DFT results

ZrFeAs in I4/mmm, #139 | DFT (r2SCAN) | permittivity at 633 nm (ε1): 3.9 | permittivity at 633 nm (ε2): 22
TiCoNi2 in I4/mmm | DFT (r2SCAN) | permittivity at 633 nm (ε1): 8.6 | permittivity at 633 nm (ε2): 35
LaY2Mg3Rh2Pt in Amm2, #38 | DFT (r2SCAN) | permittivity at 633 nm (ε1): -3.0 | permittivity at 633 nm (ε2): 19
BaAu2In2 in C2/m, #12 | DFT (r2SCAN) | permittivity at 633 nm (ε1): -9.1 | permittivity at 633 nm (ε2): 12
Pd4AuIn in C2/m, #12 | DFT (r2SCAN) | permittivity at 633 nm (ε1): -7.2 | permittivity at 633 nm (ε2): 15
Mg2IrZn3 in R-3m, #166 | DFT (r2SCAN) | permittivity at 633 nm (ε1): 0.49 | permittivity at 633 nm (ε2): 20
InSb3 in Amm2, #38 | r²SCAN+rVV10 | permittivity at 633 nm (ε1): -11 | permittivity at 633 nm (ε2): 30
La8Mg2Zn in C2/m, #12 | DFT (r2SCAN) | permittivity at 633 nm (ε1): -14 | permittivity at 633 nm (ε2): 24